DFT results

| Formula | Space group | Functional | Result |
|---|---|---|---|
| cubic SClF₃ | P4̄3m | r²SCAN+D4 | magnetic moment 0.00 μB per formula unit |
| Ca2Ir2O7 | Fd-3m | r2SCAN meta-GGA | net magnetic moment 0.91 μB per formula unit |
| tetragonal Au₅InSi | P4/mmm | r2SCAN meta-GGA | total magnetic moment per formula unit 0.00 μB |
| monoclinic ZnScGaO₄ | P2/m | r2SCAN meta-GGA | net magnetic moment 0.00 μB per formula unit |